{"formula": "Sc6N5", "sg": "C2/m", "xc": "DFT (PBEsol)", "unit-cell volume (Z = 2) [Å³]": 270.2}
{"formula": "Pr₃Ir₄Ge₁₃", "sg": "Pm-3n", "xc": "DFT (r2SCAN)", "unit-cell volume [Å³]": 758.0, "number of atoms in the cell": 40}
{"formula": "YRhH₆", "sg": "R-3m", "xc": "DFT (r2SCAN)", "unit-cell volume (hexagonal axes, 24 atoms) [Å³]": 197.3}
{"formula": "Sb₃PSe₆", "sg": "P2₁/m", "xc": "HSE06+D3", "unit-cell volume (Z = 2) [Å³]": 512.8}